Computed values

crystal, space group, system, theory, remark, result
D8m pentatungsten trisilicide, -, isolated Pt impurity, r²SCAN, it replaces Si, solution energy referenced to the solute chemical potential at saturation 0.66 eV; relaxation volume ΔV_rel 6.6 Å³ per solute atom
Mo3S4, R-3, dilute Mn solute, r²SCAN, it replaces Mo, solution energy referenced to the solute chemical potential at saturation 0.95 eV; relaxation volume ΔV_rel 2.0 Å³ per solute atom; magnetic moment m of the solute 2.9 μ_B